compound	space group	theory	E_f [eV/atom]
orthorhombic Pt2Ni	Immm	DFT (r2SCAN)	-0.07
hexagonal Pd3Rh2Ti3	P-62m	DFT (r2SCAN)	-0.67